First-principles data

According to HSE06 + SOC, a Zn0.5625Cd0.4375Se/Zn0.4375Cd0.5625Se heterostructure, coherently strained to (001)-oriented Zn0.625Cd0.375Se has a conduction band offset E_c(second layer) − E_c(first layer) of -0.115 eV, a valence band offset E_v(first layer) − E_v(second layer) of -0.0118 eV, a calculated energy gap of the first layer of 1.80 eV and a calculated energy gap of the second layer of 1.67 eV.

At the HSE06 + SOC level, a GaP/GaAs0.0625P0.875Sb0.0625 heterostructure, coherently strained to (001)-oriented GaP shows a conduction band offset E_c(second layer) − E_c(first layer) of -0.055 eV, a valence band offset E_v(first layer) − E_v(second layer) of -0.316 eV, a calculated energy gap of the first layer of 2.218 eV and a calculated energy gap of the second layer of 1.847 eV.

At the HSE06 + SOC level, an AlAs/InP heterostructure, coherently strained to (001)-oriented AlAs0.75Sb0.25 shows a conduction band offset E_c(second layer) − E_c(first layer) of -0.313 eV, a valence band offset E_v(first layer) − E_v(second layer) of -0.0720 eV, a calculated energy gap of the first layer of 1.79 eV and a calculated energy gap of the second layer of 1.41 eV.

According to HSE06 + SOC, In0.125Al0.875N/Al0.1875Ga0.8125N on AlN(0001) has a conduction band offset E_c(second layer) − E_c(first layer) of -0.362 eV, a calculated energy gap of the first layer of 4.46 eV and a calculated energy gap of the second layer of 3.69 eV.